Ba₂NiO₆U in Fm-3m, no. 225, gap: HSE06, wavelength: 218, thickness: 500
functional: r2SCAN+U with independent particles and HSE06's gap, at long wavelengths
long-wave refractive index by independent particles: 2.09
long-wave birefringence by independent particles: 0.000